VRhZn (space group P4/nmm) | DFT (r2SCAN) | mean ε2 over 800–2500 nm (interband only, no Drude term) 45